Crystal; Symmetry; Method; Remark; Result
Ba2ZnHfS5; #36; r²SCAN with spin–orbit coupling; The undoped crystal's own electrons and holes change the coefficient by 10 μV/K or more up to 10¹⁸ per cm³ at 900 K, and the second set's often at heavier doping and lower temperature too. Those values hang on the gap, and on giving electrons and holes the same relaxation time. r2SCAN usually makes a gap too narrow. HSE06 gives these bands a gap of 1.90 eV; undoped electrical conductivity over relaxation time at 900 K 0.0021 ×10¹⁸ per Ω m s
YbMg2Sb2; #164; r²SCAN with spin–orbit coupling; "The undoped crystal's own electrons and holes change the coefficient by 10 μV/K or more up to 10²¹ per cm³ at 300 K, up to 10²¹ at 600 K and up to 10²¹ at 900 K, and the second set's often at heavier doping and lower temperature too. Those values, of which some even have their sign reversed, hang on the overlap, and on giving electrons and holes the same relaxation time. r2SCAN can close a real gap. HSE06 gives these bands a gap of 0.65 eV; The holes are so heavy that they may hop rather than move in bands, which the calculation assumes"; "intrinsic a-axis conductivity per unit relaxation time (σ_a/τ) at room temperature 45 ×10¹⁸ per Ω m s; intrinsic a-axis conductivity per unit relaxation time (σ_a/τ) at T = 600 K 86 ×10¹⁸ per Ω m s; intrinsic a-axis conductivity per unit relaxation time (σ_a/τ) at T = 900 K 130 ×10¹⁸ per Ω m s; ratio of c-axis electrical conductivity to relaxation time at room temperature without doping 8.3 ×10¹⁸ per Ω m s; ratio of c-axis electrical conductivity to relaxation time at 600 K without doping 14 ×10¹⁸ per Ω m s; ratio of c-axis electrical conductivity to relaxation time at 900 K without doping 18 ×10¹⁸ per Ω m s"
OsSbSe; P21/c; r²SCAN with spin–orbit coupling; The undoped crystal's own electrons and holes change the coefficient by 10 μV/K or more up to 10¹⁸ per cm³ at 900 K, and the second set's often at heavier doping and lower temperature too. Those values hang on the gap, and on giving electrons and holes the same relaxation time. r2SCAN usually makes a gap too narrow. HSE06 gives these bands a gap of 1.63 eV; "undoped electrical conductivity over relaxation time at 600 K 0.00023 ×10¹⁸ per Ω m s; undoped electrical conductivity over relaxation time at 900 K 0.016 ×10¹⁸ per Ω m s"
Ba2Ag2AsP; #187; HSE06 with spin–orbit coupling; -; "intrinsic a-axis conductivity per unit relaxation time (σ_a/τ) at T = 600 K 0.0067 ×10¹⁸ per Ω m s; intrinsic a-axis conductivity per unit relaxation time (σ_a/τ) at T = 900 K 0.15 ×10¹⁸ per Ω m s; ratio of c-axis electrical conductivity to relaxation time at 600 K without doping 0.0014 ×10¹⁸ per Ω m s; ratio of c-axis electrical conductivity to relaxation time at 900 K without doping 0.028 ×10¹⁸ per Ω m s"